Computed values

| Formula | Space group | Theory | Spin polarization at the Fermi level [%] |
|---|---|---|---|
| YbTi(PO4)2 | C2/m | r2SCAN+U | -100 |